Simulation summary

formula; space group; theory; remark; result
intermetallic LiDyPb2; P4/mmm, No. 123; DFT-r2SCAN; -; "unit cell volume 100.8 Å³; number of atoms in the cell 4"
Pb2MnO4; P-421c; r²SCAN+D4; -; "unit cell volume 840.6 Å³; number of atoms in the cell 56; volume per atom 15.01 Å³"
LiInO2; I41/amd; WC; -; unit cell volume (Z = 4) 178.1 Å³
intermetallic CdCu; Amm2, No. 38; DFT-PBE; -; unit cell volume (Z = 2) 72.02 Å³
MoReTe4 (molybdenum rhenium telluride); P-6m2, No. 187; rev-vdW-DF2; -; unit cell volume (6 atoms) 153.3 Å³
intermetallic Y2Ga3; Immm, No. 71; DFT-r2SCAN; -; unit cell volume (10 atoms) 216.1 Å³
Ni2SiO4; Pnma; r²SCAN+U; -; "unit cell volume (Z = 4) 284.2 Å³; volume per atom 10.15 Å³"
intermetallic Co8MnAl3Ga4; Pm-3m, No. 221; DFT-PBEsol; -; unit cell volume (16 atoms) 181.1 Å³
Mg4Ta2S9 (magnesium tantalum sulfide); P-3c1, No. 165; TPSS; -; unit cell volume (Z = 2) 605.3 Å³
intermetallic VCuSn2; P4/mmm, No. 123; optB88-vdW; "not the ground state; doubtful"; "unit cell volume 73.68 Å³; number of atoms in the cell 4"
intermetallic FePd2Co2Pt4; Cm, No. 8; DFT-PBEsol; -; unit cell volume (18 atoms) 246.3 Å³
SrMg2Se3 (strontium magnesium selenide); Immm, No. 71; r²SCAN+D3(BJ); -; "unit cell volume 283.5 Å³; number of formula units Z 2"